## Cd2F6Hg (space group Immm, #71)
SevenNet-l3i5 (machine-learned potential) results
conventional cell volume (Z = 2): 255.2 Å³

## B2 nickel monoaluminide
MS2 results
conventional cell volume (2 atoms): 23.38 Å³
volume per atom: 11.69 Å³